Calculated properties

crystal & space group & method & shear modulus (Hill average) [GPa] & Young's modulus (Hill average) [GPa] & elastic constant C11 [GPa] & elastic constant C12 [GPa] & elastic constant C13 [GPa] & elastic constant C33 [GPa] \\
\hline
Cd3Zn5S6Te2 & P3m1 & Stillinger-Weber (force field) & 37.64 & 98.60 & 154.7 & 67.44 & 52.85 & 128.3 \\
In3Ga4N3As4 & R3m & PET-OMat-S (machine-learned potential) & 21.46 & 58.38 & 88.58 & 58.74 & 47.94 & 150.2 \\